Computed values

Calculations on MgIn$_{2}$SnN$_{4}$ (Pmn2$_{1}$) with r²SCAN+rVV10 yield a volume of the unit cell (16 atoms) of 234.1 Å³ and a volume per atom of 14.63 Å³.

Calculations on BaMnOsO6 (P-31m) with PET-OMat-S (machine-learned potential) yield a volume of the unit cell of 276.2 Å³ and a number of formula units Z of 2.

With r²SCAN+rVV10, we obtain for CsBF$_{4}$ (Pnma) a volume of the unit cell of 405.4 Å³ and a number of formula units Z of 4.

Calculations on NaInGe$_{2}$O$_{6}$ (C2/c) with DFT (r2SCAN) yield a volume of the unit cell (40 atoms) of 502.8 Å³ and a volume per atom of 12.57 Å³.

Calculations on Sn$_{3}$S$_{3}$Se$_{2}$Te (P3m1) with rev-vdW-DF2 yield a volume of the unit cell (9 atoms) of 229.4 Å³.

Calculations on Hf$_{3}$TiZn (Cmcm) with DFT (PBEsol) (remark: doubtful: it relaxed to a cell whose proportions differ from the given one's by over 8%) yield a volume of the unit cell of 378.5 Å³ and a number of atoms in the cell of 20.

With DFT (PBEsol), we obtain for VNb$_{3}$C$_{2}$N$_{2}$ (P3m1) a volume of the unit cell (Z = 1) of 83.45 Å³.

Calculations on MnTe (I$\bar{4}$m2) with DFT-LDA yield a volume of the unit cell (Z = 2) of 109.0 Å³ and a volume per atom of 27.24 Å³.

Calculations on LiAlH$_{2}$ (Cmcm) with DFT (r2SCAN) yield a volume of the unit cell (16 atoms) of 211.7 Å³.

Calculations on BaSrTiPbO$_{6}$ (Cm) with MACE-MPA-0 (machine-learned potential) yield a volume of the unit cell (20 atoms) of 283.8 Å³.

Calculations on Rh$_{2}$Cu$_{7}$ (Fmmm) with hybrid DFT (HSE06) yield a volume of the unit cell (36 atoms) of 445.2 Å³.

With hybrid DFT (HSE06), we obtain for Zr$_{3}$Pt$_{2}$PdAlIn$_{2}$ (Amm2) a volume of the unit cell of 338.5 Å³ and a number of formula units Z of 2.